Computed values

## Sr$_2$Pd$_3$AlSn$_4$ (space group P-4m2)
r²SCAN results
reflectance at 450 nm: 45 %
reflectance at 550 nm: 45 %
reflectance at 633 nm: 53 %
reflectance at 650 nm: 53 %

## Ba$_2$Zn$_3$Ga$_4$Sn (space group P-4m2)
r²SCAN results
reflectance at 450 nm: 59 %
reflectance at 550 nm: 57 %
reflectance at 633 nm: 54 %
reflectance at 650 nm: 54 %

## Y$_4$Sb$_3$Te (space group Pm-3m)
r2SCAN+rVV10 results
reflectance at 450 nm: 36 %
reflectance at 550 nm: 35 %
reflectance at 633 nm: 33 %
reflectance at 650 nm: 32 %

## La$_2$Ir$_3$AgGe$_4$ (space group P-4m2)
r²SCAN results
reflectance at 450 nm: 39 %
reflectance at 550 nm: 45 %
reflectance at 633 nm: 51 %
reflectance at 650 nm: 52 %